At the PET-MAD-S 1.6 (machine-learned potential) level, In6PNAs2Sb2 (Cm) shows a conventional cell volume of 653.1 Å³, a number of formula units Z of 2 and a volume per atom of 27.21 Å³.

At the MACE-MPA-0 (machine-learned potential) level, HfV4W (F-43m) shows a conventional cell volume (24 atoms) of 365.5 Å³.

According to r²SCAN+U, CaNi2Fe(PO4)3 (Imma, no. 74) has a unit-cell volume (Z = 4) of 872.5 Å³.

According to DFT (PBEsol), akimotoite (MgSiO3) has a volume of the conventional unit cell (hexagonal axes, Z = 6) of 265.5 Å³.